Calculated properties

| Compound | Space group | Case | Method | Result |
|---|---|---|---|---|
| AlIn2Se3 | P1, No. 1 | two-dimensional (2D) nanosheet, thickness 1 layer | rev-vdW-DF2 | calculated band gap 1.85 eV |
| Rh2Pt9Cu | P4/mmm, No. 123 | - | r2SCAN meta-GGA | states at the Fermi level per eV per atom of its element (Rh 4d) 1.81; states at the Fermi level per eV per atom of its element (Pt 5d) 1.24; states at the Fermi level per eV per atom of its element (Cu 3d) 0.33 |
| Ag6Zn6Ga | P6/mmm | - | r2SCAN meta-GGA | interband ε2 (0.5 eV) 79; interband ε2 (0.75 eV) 75; interband ε2 (1 eV) 71; interband ε2 (1.25 eV) 51; interband ε2 (1.5 eV) 41; interband ε2 (2 eV) 20 |
| LiLa2AuO2Te2 | P-4m2, No. 115 | +1.5% (001) biaxial strain | DFT (PBEsol) | volume 21.1 Å³/atom |
| Sc2Ir5InSi2 | P4/mbm, No. 127 | - | r2SCAN meta-GGA | states at the Fermi level per eV per atom of its element (Sc 3d) 0.29; states at the Fermi level per eV per atom of its element (Ir 5d) 0.22; states at the Fermi level per eV per atom of its element (In 5s) 0.036; states at the Fermi level per eV per atom of its element (In 5p) 0.094; states at the Fermi level per eV per atom of its element (Si 3p) 0.12 |
| Sr5Ga6O14 | P21/c, No. 14 | absolute temperature 600 K | r2SCAN meta-GGA | lattice thermal conductivity within one 100 nm grain (a) 1.1 W/(m K); lattice thermal conductivity within one 100 nm grain (b) 1.1 W/(m K); lattice thermal conductivity within one 100 nm grain (c) 0.84 W/(m K) |
| DyCo(CN)6·4H2O | Cmcm, No. 63 | - | r2SCAN+rVV10 | distance to the next valence band 0.00 eV |
| Y2Pt3PdAl2 | P3m1 | - | vdW-DF2 | energy of formation -1.19 eV/atom |